First-principles data

formula	symmetry	functional	result
K3Po2	C2/c	r2SCAN+rVV10	mean Bader charge (K) 0.76 e; mean Bader charge (Po) -1.14 e
LaLuO2	R-3m	r2SCAN	mean Bader charge (La) 0.93 e; mean Bader charge (Lu) 2.03 e; mean Bader charge (O) -1.48 e
C15H10Cl4N2O5	P-1	r2SCAN+rVV10	mean Bader charge (C) 0.41 e; mean Bader charge (H) 0.36 e; mean Bader charge (O) -1.24 e; mean Bader charge (N) -1.37 e; mean Bader charge (Cl) -0.19 e
monoclinic At1 Rb3 Sb1	C2/m, #12	r2SCAN+rVV10	mean Bader charge (Rb) 0.74 e; mean Bader charge (Sb) -1.39 e; mean Bader charge (At) -0.84 e
tetragonal La-Pd-Au compound La8Pd5Au	I-4, #82	r2SCAN	mean Bader charge (La) 1.28 e; mean Bader charge (Pd) -1.70 e; mean Bader charge (Au) -1.73 e
triclinic strontium manganese molybdenum oxide Sr2MnMoO6	P1, #1	r2SCAN+U	mean Bader charge (Sr) 1.64 e; mean Bader charge (Mn) 1.72 e; mean Bader charge (Mo) 2.73 e; mean Bader charge (O) -1.29 e
monoclinic Pd-Ag compound Pd5Ag7	C2/m, #12	r2SCAN	mean Bader charge (Pd) -0.15 e; mean Bader charge (Ag) 0.10 e
monoclinic B1 F13 Sn5	P2_1/c, #14	r2SCAN+rVV10	mean Bader charge (Sn) 1.63 e; mean Bader charge (B) 2.52 e; mean Bader charge (F) -0.82 e
orthorhombic Ba-Rh-Au compound Ba3RhAu2	Pnma, #62	r2SCAN	mean Bader charge (Ba) 1.16 e; mean Bader charge (Rh) -0.98 e; mean Bader charge (Au) -1.25 e
orthorhombic N3 P1 Zn2	Cmc2_1, #36	r2SCAN	mean Bader charge (Zn) 1.17 e; mean Bader charge (P) 3.53 e; mean Bader charge (N) -1.96 e
tetragonal Mg-Pd-Pb compound Mg5PdPb	P4/mmm, #123	r2SCAN	mean Bader charge (Mg) 1.42 e; mean Bader charge (Pd) -4.20 e; mean Bader charge (Pb) -2.90 e
monoclinic La-Co-Rh-Pd compound La8CoRhPd2	P2/m, #10	r2SCAN	mean Bader charge (La) 1.00 e; mean Bader charge (Co) -1.88 e; mean Bader charge (Rh) -2.13 e; mean Bader charge (Pd) -2.00 e
Ba3CeNp2O9	P-3m1	r2SCAN+U	mean Bader charge (Ba) 1.60 e; mean Bader charge (Ce) 2.34 e; mean Bader charge (Np) 2.46 e; mean Bader charge (O) -1.34 e
orthorhombic In-Sn compound InSn3	Immm, #71	r2SCAN	mean Bader charge (In) 0.14 e; mean Bader charge (Sn) -0.05 e
rhombohedral Na-Pt-In compound Na2Pt3In	R-3m, #166	r2SCAN	mean Bader charge (Na) 0.82 e; mean Bader charge (Pt) -0.75 e; mean Bader charge (In) 0.62 e
orthorhombic lanthanum plutonium tantalum nitride La2PuTaN5	Cmc2_1, #36	r2SCAN	mean Bader charge (La) 1.90 e; mean Bader charge (Pu) 1.99 e; mean Bader charge (Ta) 2.41 e; mean Bader charge (N) -1.64 e